Calculated properties

Na₂TeO₃ (P2₁/c, No. 14) by r2SCAN -> volume of the unit cell (24 atoms) 345.4 Å³, volume per atom 14.39 Å³
CaPbCl₆ (R3̄, No. 148) by r²SCAN+rVV10 -> volume of the unit cell (hexagonal axes, 24 atoms) 640.8 Å³
TiCoAl (P6₃/mmc, No. 194) by EAM (force field) (remark: doubtful: it relaxed to a cell whose proportions differ from the given one's by over 8%) -> volume of the unit cell 183.1 Å³, number of formula units Z 4
ZrZnSi (P6̄m2, No. 187) by r2SCAN -> volume of the unit cell (Z = 1) 49.75 Å³
Nb2W2S7Se (Pm) by PBE+D3(BJ) -> volume of the unit cell 219.5 Å³, number of formula units Z 1
BaTaO3 (Pm-3m) by PBE+U -> volume of the unit cell (5 atoms) 69.90 Å³
PtIn₈Bi₂ (P4/mmm, No. 123) by r2SCAN -> volume of the unit cell (11 atoms) 295.2 Å³, volume per atom 26.84 Å³
ZnSc₂GeN₄ (I4̄2m, No. 121) by N12 -> volume of the unit cell 202.8 Å³, number of atoms in the cell 16
CsAlBi₄ (Pnma, No. 62) by r²SCAN+rVV10 -> volume of the unit cell 921.1 Å³, number of formula units Z 4
Cs₂TlCuF₆ (I4/mmm, No. 139) by r²SCAN+U -> volume of the unit cell (Z = 2) 353.6 Å³
α-NiS (P6₃/mmc, No. 194) by PBEsol -> volume of the unit cell (Z = 2) 51.00 Å³
MgCd2Te3 (Cm) by PET-OMat-S (machine-learned potential) -> volume of the unit cell (Z = 2) 428.5 Å³, volume per atom 35.71 Å³
CdSiN₂ (R3̄m, No. 166) by r2SCAN -> volume of the unit cell (hexagonal axes) 186.8 Å³, number of formula units Z 3
YMgTl (P6̄2m, No. 189) by PBE -> volume of the unit cell (9 atoms) 231.8 Å³
Cs₂TeI₄ (P4/mmm, No. 123) by r²SCAN+rVV10 -> volume of the unit cell (7 atoms) 357.0 Å³
BaMg₂Au₂ (I4/mmm, No. 139) by BEEF-vdW -> volume of the unit cell (Z = 2) 265.3 Å³
Mg₂Ti₃VS₈ (Cm, No. 8) by r2SCAN -> volume of the unit cell 548.8 Å³, number of formula units Z 2
TaVO₅ (C2/m, No. 12) by PBE+U -> volume of the unit cell 367.3 Å³, number of formula units Z 4
TaWAu₈ (Cmmm, No. 65) by EAM (force field) -> volume of the unit cell (20 atoms) 347.0 Å³, volume per atom 17.35 Å³
Cd₂Zn₈Te₃S₃Se₄ (Pm, No. 6) by PET-OMat-S (machine-learned potential) -> volume of the unit cell 507.7 Å³, number of formula units Z 1, volume per atom 25.39 Å³
Sb₄As₂Te₃S (Cm, No. 8) by rev-vdW-DF2 -> volume of the unit cell 576.9 Å³, number of formula units Z 2
Na₂MnF₅ (P4/mcc, No. 124) by r²SCAN+U -> volume of the unit cell 247.4 Å³, number of formula units Z 2
ordered SnS₀.₅Se₀.₅ (Pmn2₁, No. 31) by rev-vdW-DF2 -> volume of the unit cell 207.5 Å³, number of atoms in the cell 8
Fe₂CoNi (I4̄m2, No. 119) by PBEsol -> volume of the unit cell (Z = 2) 86.78 Å³
Ba₂CaCr₁₀Cd (Immm, No. 71) by PBE -> volume of the unit cell (28 atoms) 598.1 Å³, volume per atom 21.36 Å³
Ir by LDA -> volume of the unit cell (4 atoms) 55.16 Å³
Na₂Al₂Si₃O₁₀ (P1̄, No. 2) by r2SCAN -> volume of the unit cell (68 atoms) 687.5 Å³
Nb₂Co₃NiSi₄ (P4̄m2, No. 115) by r2SCAN -> volume of the unit cell (10 atoms) 126.5 Å³
SrLi₂O₂ (I4₁/amd, No. 141) by MACE-MPA-0 (machine-learned potential) -> volume of the unit cell 282.1 Å³, number of atoms in the cell 20
Pt₄AgPdGe₂ (Cm, No. 8) by PET-OMAD-S (machine-learned potential) -> volume of the unit cell (Z = 2) 243.3 Å³, volume per atom 15.21 Å³
TiNb₇ (P4/mmm, No. 123) by SevenNet-l3i5 (machine-learned potential) -> volume of the unit cell 145.1 Å³, number of atoms in the cell 8
ScGa₂AlN₄ (Pm, No. 6) by PET-OMAD-S+D3(BJ) (machine-learned potential) -> volume of the unit cell 92.79 Å³, number of formula units Z 1, volume per atom 11.60 Å³